Calculated properties

Within HSE06, perovskite ScLaO$_{3}$ is found to have a highest zone-centre vibration of the computed cell of 673.3 cm⁻¹.